First-principles data

According to Hartree-Fock, tetragonal AgZn2GaSe4 (No. 121) (+1.2% uniaxial strain along [110]) has a cell volume per atom of 26.5 Å3/atom.

At the r2SCAN meta-GGA level, hexagonal NdPdZn (No. 189) shows a bulk modulus K of 87 GPa.

According to r2SCAN+rVV10, 99Ru Mössbauer spectroscopy of trigonal KNaRuCl6 (No. 163) has a δ(Ru) relative to metallic Ru of -0.38 mm/s, a quadrupole coupling eQV_zz at the Ru site of 1.66 mm/s, a principal EFG component Vzz at the Ru site of 21.5 ×10²¹ V/m² and a Ru-site field-gradient asymmetry parameter of 0.05.

At the r2SCAN meta-GGA level, tetragonal Pt4GaSb (No. 123) shows a principal EFG component Vzz at the Ga site of -2.85 ×10²¹ V/m², a Ga-site field-gradient asymmetry parameter of 0.00, a magnitude of the Ga quadrupole coupling constant of 11.8 MHz, a highest NQR transition frequency for Ga of 5.89 MHz, a principal EFG component Vzz at the Sb site of -6.73 ×10²¹ V/m² and a Sb-site field-gradient asymmetry parameter of 0.00.

At the r2SCAN meta-GGA level, Ba12Hf6Zr5TiO36 (P4/mmm) shows an enthalpy of formation of -3.61 eV atom⁻¹.

According to r2SCAN+SOC, trigonal Bi4SnTe7 (No. 164) (remark: The undoped crystal's own electrons and holes change the coefficient by 10 μV/K or more up to 10¹⁹ per cm³ at 300 K, up to 10²⁰ at 600 K and up to 10²⁰ at 900 K, and the second set's often at heavier doping and lower temperature too. Those values, of which some even have their sign reversed, hang on the gap, and on giving electrons and holes the same relaxation time. r2SCAN usually makes a gap too narrow. HSE06 gives these bands a gap of 0.06 eV) has a thermoelectric power of the undoped crystal at 300 K of 80 μV K⁻¹.

At the r2SCAN+rVV10 level, trigonal ordered WSe1.6Te0.4 (No. 156) (on the lattice of Pt5Se8Te2) shows a density of states N(E) averaged over approximately EF ± 0.4 eV of 0.763 states/eV per atom.

At the r2SCAN+U level, tetragonal Mg6MnCrO8 (No. 123) shows a net magnetic moment μ of 0.56 μ_B/atom.

According to r2SCAN+rVV10, trigonal CoTaTe2 (No. 156) has a vib. free energy (50 K) of 29 meV per atom, a vib. free energy (100 K) of 25 meV per atom, a vib. free energy (200 K) of 4 meV per atom, a vib. free energy (298 K) of -27 meV per atom, a vib. free energy (600 K) of -166 meV per atom and a vib. free energy (1000 K) of -410 meV per atom.

At the r2SCAN+rVV10 level, triclinic C20H24CuN18O8 (No. 2) shows a minimum Cu–N interatomic distance of 1.98 Å.

According to r2SCAN+rVV10, InAl2Sb3 (Cc) has a mean onsite force constant of the indium atoms of 117 N/m, a mean onsite force constant of the aluminum atoms of 130 N/m and a mean onsite force constant of the antimony atoms of 142 N/m.

According to N12, tetragonal Hf2Sn2SeS (No. 99) (remark: without LO-TO splitting) has a highest Γ-point phonon frequency of 272 cm⁻¹.

According to r2SCAN meta-GGA, monoclinic Ba3Sr2Ag2 (No. 12) has a ⟨V_Bader⟩(Ba) of 41.7 Å^3, a ⟨V_Bader⟩(Sr) of 43.0 Å^3 and a ⟨V_Bader⟩(Ag) of 54.2 Å^3.

According to r2SCAN meta-GGA, tetragonal DyNiB4 (No. 139) has a ⟨V_Bader⟩(Dy) of 14.1 Å^3, a ⟨V_Bader⟩(Ni) of 11.2 Å^3 and a ⟨V_Bader⟩(B) of 8.6 Å^3.

According to r2SCAN+rVV10, a-Hf0.5Nb0.37Ta0.13O2.25 (remark: a learned potential made the glass; this method failed its lab check; its conductivities tend to be low) has an Allen-Feldman thermal conductivity at 600 K of 0.842 W/(m K).

At the r2SCANh level, tetragonal Ca7HgMo8O32 (No. 82) shows a cell volume per atom of 12.9 Å3/atom.